- Ta₄CS₅ (C2/m): r2SCAN meta-GGA C_abs/V of a small sphere in water (400–700 nm) 13 μm²/μm³, C_abs/V of a small sphere in water (700–1350 nm) 4.0 μm²/μm³
- Ca5Ta4O15 (P-3m1), holes: r²SCAN + SOC thermoelectric power (TEP) at room temperature with doping of 1e+18 per cubic centimetre 572 μV/K, thermoelectric power (TEP) at room temperature with doping of 1e+19 per cubic centimetre 376 μV/K, thermoelectric power (TEP) at room temperature with doping of 1e+20 per cubic centimetre 192 μV/K, thermoelectric power (TEP) at room temperature with doping of 1e+21 per cubic centimetre 84 μV/K
- CuCoO₅As (C2/m): r²SCAN+U+rVV10 largest site-resolved magnetic moment 2.90 Bohr magnetons, volume magnetization μ0M 0.00 T
- ordered Hf₀.₅Ti₀.₅GeSb (P4mm): r2SCAN meta-GGA n(Hf 5d) per atom summed over filled states 3.2, occupied Hf 5d band center relative to the Fermi level -2.40 eV, n(Ti 3d) per atom summed over filled states 3.0, occupied Ti 3d band center relative to the Fermi level -1.55 eV, n(Ge 4s) per atom summed over filled states 1.4, occupied Ge 4s band center relative to the Fermi level -8.55 eV
- C₁₂H₂₄Cl₂CuMn₂N₄O₈ (P-1): r²SCAN+rVV10 me* (DOS) 9.8 m_e, effective density of states in the conduction band at room temperature 7.7e+20 per cm³, separation between the lowest conduction band and the next one of the same spin 1.74 eV, E_CBM(opposite spin) − E_CBM 1.79 eV, hole effective mass mh* 28 m_e, hole DOS mass mdh 15 m_e
- InLiTe₂ (P-3m1), uniaxial strain ε = +0.75% along [11-20]: PET-OMat-S (machine-learned potential) lowest zone-centre optic mode frequency (negative when imaginary) 74.29 1/cm
- Sn₃PtRh₂Y₃ (P-62m): r2SCAN meta-GGA yttrium electric field gradient (Vzz) -2.57 ×10²¹ V/m², asymmetry parameter η of the Y EFG tensor 0.99, rhodium electric field gradient (Vzz) 18.4 ×10²¹ V/m², asymmetry parameter η of the Rh EFG tensor 0.00, tin electric field gradient (Vzz) -13.2 ×10²¹ V/m², asymmetry parameter η of the Sn EFG tensor 0.01
- CuS (F-43m): r2SCAN meta-GGA ε2 at 0.5 eV excluding the intraband (Drude) term 26, ε2 at 0.75 eV excluding the intraband (Drude) term 9.6, ε2 at 1 eV excluding the intraband (Drude) term 3.5, ε2 at 1.25 eV excluding the intraband (Drude) term 1.9, ε2 at 1.5 eV excluding the intraband (Drude) term 0.99, ε2 at 2 eV excluding the intraband (Drude) term 0.54
- ordered Sr₀.₅Ca₀.₅F₂ (R-3m), Li atom occupying a Sr lattice site (LiSr): r²SCAN with HSE06 band edges (remark: further charges may be stable) charge-state transition level (0/-) referenced to the VBM 3.01 eV, charge-state transition level (0/-) under the CBM 6.03 eV
- C2H8Br2Si2 (Pbca): r²SCAN + SOC VB spin splitting 0.00 meV, spin-splitting parameter α of the valence band 0.00 eV Å, conduction-band spin splitting 0.00 meV, spin-splitting coefficient α for conduction electrons 0.00 eV Å
- CuPdF5 (Immm): HSE06 hybrid DFT electronic dielectric constant 4.70, index of refraction (n) 2.17, birefringence Δn 1.050, sub-bandgap reflectance 0.136, electronic dipole polarizability 12.0 Å³ per formula unit
- YMg2Cu3 (P63/mmc): r2SCAN meta-GGA Y-4d N(EF) per eV per Y atom 1.24, Cu-3d N(EF) per eV per Cu atom 0.077
- Pb₃CdS₃Se (R3m): r2SCAN meta-GGA E_form -0.66 eV atom⁻¹
- CsCoIO6 (P312): r²SCAN shifted to the HSE06 gap long-wavelength index of refraction 1.93, electronic dielectric constant 3.71, refractive index at a wavelength of 589 nm 1.99, static electronic birefringence 0.178, 589 nm birefringence 0.218, V-number 17
- AlGaN₂(000-1)–Au₃Zn interface: r²SCAN with HSE06 band edges (remark: this method failed its lab check) n-type Schottky barrier height 2.57 eV, p-type Schottky barrier height 1.61 eV
- AgC₂N₃ (Pnma): r²SCAN+rVV10 crystallographic density Dx 3.51 g/cc
- SnMn₃Cs₄Cl₁₂ (Im-3m): r²SCAN+U+rVV10 modulus of the Mn atomic spin moment with SO coupling 4.43 Bohr magnetons
- Ga₄PbBaO₈ (Imm2): r2SCAN meta-GGA gallium electric field gradient (Vzz) 2.70 ×10²¹ V/m², asymmetry parameter η of the Ga EFG tensor 0.88, Ga quadrupolar coupling magnitude 11.1 MHz, highest nuclear quadrupole resonance frequency of gallium 6.25 MHz
- TiCaF₆(111) slab (Fm-3m), top layer half a plane of Ca, then 3 F: r2SCAN meta-GGA filled surface-state level above Ev 0.23 eV, tensile surface stress τ averaged over in-plane directions 0.4 N/m
- Rb₃TeO₃F₃ (R3): r2SCAN meta-GGA n(Rb 4p) per atom summed over filled states 6.0, Rb 4p-band center vs. VBM (occupied states) -8.76 eV, n(Te 5s) per atom summed over filled states 0.7, Te 5s-band center vs. VBM (occupied states) -8.82 eV, n(Te 5p) per atom summed over filled states 1.2, Te 5p-band center vs. VBM (occupied states) -4.52 eV
- AmSr₂SbO₆ (P2₁/c): r2SCAN meta-GGA volume magnetization μ0M 0.48 T
- C6H16Cu2F4N2O6P2 (P21/c): r²SCAN+rVV10 Cu quadrupolar coupling magnitude 80.8 MHz, highest nuclear quadrupole resonance frequency of copper 40.4 MHz, phosphorus electric field gradient (Vzz) 7.20 ×10²¹ V/m², asymmetry parameter η of the P EFG tensor 0.13
- IrRhYLa (F-43m): r2SCAN meta-GGA calculated Eg (with SOC) 0.00 eV
- ZnPt₄Ca₂Si₃ (P-4m2): r2SCAN meta-GGA ε2 at 0.5 eV excluding the intraband (Drude) term 90, ε2 at 0.75 eV excluding the intraband (Drude) term 54, ε2 at 1 eV excluding the intraband (Drude) term 35, ε2 at 1.25 eV excluding the intraband (Drude) term 23, ε2 at 1.5 eV excluding the intraband (Drude) term 18, ε2 at 2 eV excluding the intraband (Drude) term 12
- AlGa₂Ir₃ (P4/mmm): r2SCAN meta-GGA crystallographic density Dx 15.00 g/cc, avg. NN distance rNN 2.608 Å, lattice constant a 3.014 Å, lattice constant c 9.055 Å, average nearest-neighbor distance at the 8-coordinate Ir site 2.612 Å
- Ru₂Ca₂O₇ (Ima2): r²SCAN shifted to the HSE06 gap calculated onset energy in excess of the band gap Eg 0.20 eV, photon energy at which the direct absorption coefficient reaches 10 μm⁻¹ 2.27 eV, α_direct at λ = 589 nm 3.0 per μm, ideal solar cell efficiency for a 0.5 μm thick absorber with direct absorption only 21.7 %
- Mn₂AgTl₃Cl₈ (P-3m1): r²SCAN+U+rVV10 n(Tl 6s) per atom summed over filled states 2.0, Tl 6s-band center vs. VBM (occupied states) -3.98 eV, n(Tl 6p) per atom summed over filled states 0.7, n(Ag 4d) per atom summed over filled states 9.9, Ag 4d-band center vs. VBM (occupied states) -1.96 eV, n(Mn 3d) per atom summed over filled states 5.2
- BeZrSi (P6₃/mmc): HSE06 + SOC electrical conductivity per relaxation time σ/τ of the undoped material at room temperature 110 ×10¹⁸ per Ω m s, electrical conductivity per relaxation time σ/τ of the undoped material at 600 K 130 ×10¹⁸ per Ω m s, electrical conductivity per relaxation time σ/τ of the undoped material at 900 K 150 ×10¹⁸ per Ω m s
- RhNiCo₂ (Pmma): r2SCAN meta-GGA shortest Co–Co bond length 2.46 Å, distance between the nearest cobalt and rhodium atoms 2.52 Å, distance between the nearest cobalt and nickel atoms 2.54 Å
- NaLiPbGeBr6 (R3): PET-OMat-S (machine-learned potential) E_form -1.19 eV atom⁻¹
- ordered Ba₀.₅Sr₀.₅AuP (P-3m1): PET-OMAD-S (machine-learned potential) lowest zone-centre optic mode frequency (negative when imaginary) 57.77 1/cm
- GdCaO₂ (R-3m): r2SCAN meta-GGA magnetic moment 0.00 μB/atom